Crystal & Symmetry & Functional & Result \\
\hline
PdZn2 & P-3m1 & PET-OMat-S (machine-learned potential) & unit-cell volume (Z = 1) 45.54 Å³ \\
ThAu3 & Pmmn & DFT-r2SCAN & volume of the conventional unit cell (Z = 2) 173.8 Å³ \\
GaAlAsSb & R3m, #160 & PBE+D4 & volume of the unit cell (hexagonal axes) 312.8 Å³; number of formula units Z 3 \\
ordered Rb0.5K0.5Cl & P4/mmm, #123 & DFT-PBE & volume of the conventional unit cell (4 atoms) 139.9 Å³; volume per atom 34.99 Å³ \\
CaNiSi & P4/nmm, #129 & DFT-r2SCAN & cell volume 110.2 Å³; number of atoms in the cell 6; volume per atom 18.37 Å³ \\
Sb4SiSe4S4 & Imm2, #44 & PBEsol+D3 & unit cell volume 674.9 Å³; number of formula units Z 2; volume per atom 25.96 Å³ \\
Hf2RuZn & P4/mmm & DFT-r2SCAN & unit cell volume 69.27 Å³; number of atoms in the cell 4; volume per atom 17.32 Å³ \\
ferric oxychloride (FeOCl) & Imm2, #44 & r2SCAN+U & unit-cell volume (Z = 6) 348.8 Å³ \\
MgRhF6 & P3, #143 & SevenNet-0 (machine-learned potential) & cell volume (Z = 3) 328.3 Å³ \\
HfWO5 & I4mm, #107 & PET-MAD-S 1.6 (machine-learned potential) & unit cell volume 267.3 Å³; number of formula units Z 2 \\
Sn(PO4)(OH) & P-1, #2 & DFT-HSE06 & unit cell volume (16 atoms) 186.6 Å³ \\
BaLa2SnO6 & R3, #146 & DFT (LDA) & cell volume (hexagonal axes, 30 atoms) 485.2 Å³ \\